Calculated properties

amorphous Al55Zn35Si10 oxide | r²SCAN (remark: a learned potential made the glass) | static relative permittivity εr: 9.701
glassy Si0.05Se0.95 | r²SCAN (remark: a learned potential made the glass) | static relative permittivity εr: 7.565
amorphous Si54Ba38Y8 oxynitride with 44% N | r²SCAN (remark: a learned potential made the glass) | static relative permittivity εr: 12.390
amorphous Sn33Zn30Al23Hf14 oxide | r²SCAN (remark: a learned potential made the glass) | static relative permittivity εr: 14.0
glassy Nb0.36Ti0.36Ta0.28O2.32 | r²SCAN (remark: a learned potential made the glass) | static relative permittivity εr: 23.092
glassy SiBOxNy (Si:B = 56:44, O:N = 46:54) | r²SCAN (remark: a learned potential made the glass) | static relative permittivity εr: 5.894
amorphous Si64N26C10 at 2.445 g/cm³ | r²SCAN (remark: a learned potential made the glass) | static relative permittivity εr: 14.522
amorphous Hf64Ti36 oxide | r²SCAN (remark: a learned potential made the glass) | static relative permittivity εr: 21.862
glassy La0.89Mg0.11O1.445 | r²SCAN (remark: a learned potential made the glass) | static relative permittivity εr: 26.205
glassy Ge0.34Ti0.34Ta0.32O2.16 | r²SCAN (remark: a learned potential made the glass) | static relative permittivity εr: 14.180
amorphous Zr55Hf33Al12 oxynitride with 36% N | r²SCAN (remark: a learned potential made the glass) | static relative permittivity εr: 24.072
glassy Si0.71P0.15Al0.14O2.005 | r²SCAN (remark: a learned potential made the glass) | static relative permittivity εr: 4.32